Simulation summary

DFT (r2SCAN) run on orthorhombic SnTi3O8 (010) surface (space group Immm), 2 O termination above Ti3SnO4, from the bulk band edges finished: surface electron affinity = 5.59 eV